{"compound": "non-crystalline Al50N50", "system": "zirconium replacing aluminum (ZrAl), avg. over sites", "method": "DFT (r2SCAN)", "remark": "the same calculation in HSE06 failed its lab check in oxides; a learned potential made the glass", "ε(+1/0) − E_v [eV]": 2.30, "acceptor ionization energy (0/-1) [eV]": 2.56, "ε(+1/-1) − E_v [eV]": 2.43}
{"compound": "TiSi2O6", "space_group": "C2/c", "system": "interstitial O", "method": "hybrid DFT (HSE06)", "remark": "further charges may be stable", "ε(+2/0) − E_v [eV]": 1.65, "E_c − ε(+2/0) [eV]": 3.56, "ε(0/-2) − E_v [eV]": 3.33, "E_c − ε(0/-2) [eV]": 1.89}
{"compound": "orthorhombic lithium palladium oxide (Li2PdO2)", "space_group": "Immm, orthorhombic", "system": "fluorine replacing oxygen (FO)", "method": "r2SCAN with HSE06 band edges", "ε(+1/0) − E_v [eV]": 1.67, "donor ionization energy (+1/0) [eV]": 1.52, "acceptor ionization energy (0/-1) [eV]": 2.27, "E_c − ε(0/-1) [eV]": 0.93}
{"compound": "15R-ZnS", "space_group": "R3m", "system": "Zn vacancy, site 3a at 0 0 0", "method": "r2SCAN with HSE06 band edges", "remark": "further charges may be stable", "ε(-1/-2) − E_v [eV]": 1.33, "E_c − ε(-1/-2) [eV]": 2.09}